At the r2SCAN+rVV10 level, C11H13N3O3 [P21] shows a mean Bader basin volume (C) of 10.0 Å³, a mean Bader basin volume (H) of 4.3 Å³, a mean Bader basin volume (O) of 18.6 Å³ and a mean Bader basin volume (N) of 15.5 Å³.
According to r2SCAN+U, TiTa3(PO4)6 [P1] has a mean Bader basin volume (Ti) of 8.0 Å³, a mean Bader basin volume (Ta) of 8.9 Å³, a mean Bader basin volume (P) of 2.8 Å³ and a mean Bader basin volume (O) of 16.4 Å³.
According to DFT-r2SCAN, ScMn3Pt4 [Pmma] has a mean Bader basin volume (Sc) of 9.4 Å³, a mean Bader basin volume (Mn) of 10.7 Å³ and a mean Bader basin volume (Pt) of 20.6 Å³.
According to DFT-r2SCAN, BaPdPtGa2 [P4/nmm] has a mean Bader basin volume (Ba) of 24.2 Å³, a mean Bader basin volume (Pd) of 21.7 Å³, a mean Bader basin volume (Pt) of 27.3 Å³ and a mean Bader basin volume (Ga) of 16.0 Å³.
At the DFT-r2SCAN level, CaMg7Cu5 [Imm2] shows a mean Bader basin volume (Ca) of 15.0 Å³, a mean Bader basin volume (Mg) of 8.9 Å³ and a mean Bader basin volume (Cu) of 30.7 Å³.
At the DFT-r2SCAN level, ordered SrIn1.5Ga2.5 [P-4m2] shows a mean Bader basin volume (Sr) of 20.8 Å³, a mean Bader basin volume (In) of 28.3 Å³ and a mean Bader basin volume (Ga) of 23.0 Å³.
At the r2SCAN+rVV10 level, SbAsP2 [Cm] shows a mean Bader basin volume (Sb) of 25.4 Å³, a mean Bader basin volume (As) of 23.5 Å³ and a mean Bader basin volume (P) of 22.2 Å³.
At the DFT-r2SCAN level, CaCu2(P2O7)2 [P-1] shows a mean Bader basin volume (Ca) of 12.6 Å³, a mean Bader basin volume (Cu) of 9.0 Å³, a mean Bader basin volume (P) of 2.8 Å³ and a mean Bader basin volume (O) of 15.4 Å³.